rhombohedral Al2N9ZnZr6 (R3m, no. 160) / r2SCAN meta-GGA / unit cell volume (hexagonal axes, 54 atoms): 635.6 Å³
orthorhombic MgRhSn2 (Cmcm, no. 63) / r2SCAN meta-GGA / unit cell volume: 325.4 Å³ / number of formula units Z: 4
LaCd2SbO6 (R3) / HSE06 hybrid DFT / unit cell volume (hexagonal axes, Z = 3): 421.5 Å³
monoclinic Al6Ba16CuNbS40Sb8 (Cm, no. 8) / HSEsol / unit cell volume: 3763 Å³ / number of formula units Z: 2 / volume per atom: 26.13 Å³
rhombohedral GeMgO6Ti2 (R3, no. 146) / SevenNet-0 (machine-learned potential) / unit cell volume (hexagonal axes): 339.2 Å³ / number of atoms in the cell: 30 / volume per atom: 11.31 Å³
orthorhombic CoFeGe4 (Cmmm, no. 65) / r2SCAN+rVV10 / unit cell volume (Z = 2): 197.2 Å³
tetragonal AsMnMo4 (P4/mcc, no. 124) / DFT (PBE) / unit cell volume: 179.9 Å³ / number of atoms in the cell: 12 / volume per atom: 14.99 Å³
orthorhombic NbRh (Pmma, no. 51) / DFT (PBEsol) / unit cell volume (4 atoms): 61.57 Å³
alpha-FePO4 (P3121) / DFT (PBE) (remark: not the ground state) / unit cell volume (Z = 3): 269.3 Å³
rhombohedral CoNiS2 (R-3m, no. 166) / AM05 / unit cell volume (hexagonal axes): 175.3 Å³ / number of atoms in the cell: 12 / volume per atom: 14.61 Å³
tetragonal Ba2InOSr (P4/mmm, no. 123) / DFT-LDA / unit cell volume (Z = 1): 145.8 Å³
hexagonal Al2FeSc6 (P-62m, no. 189) / MACE-MPA-0 (machine-learned potential) / unit cell volume: 185.0 Å³ / number of atoms in the cell: 9
monoclinic Ca2CrNbO6 (C2/m, no. 12) / r2SCAN meta-GGA / unit cell volume: 231.4 Å³ / number of atoms in the cell: 20 / volume per atom: 11.57 Å³
rhombohedral CrCu4Se5 (R-3m, no. 166) / r2SCAN+rVV10 / unit cell volume (hexagonal axes): 1156 Å³ / number of atoms in the cell: 60 / volume per atom: 19.26 Å³
cubic CoPZr (F-43m, no. 216) / r2SCAN meta-GGA / unit cell volume (12 atoms): 182.9 Å³ / volume per atom: 15.24 Å³
BaSr3Mg4Ag4 (Amm2) / r2SCAN meta-GGA / unit cell volume (24 atoms): 701.3 Å³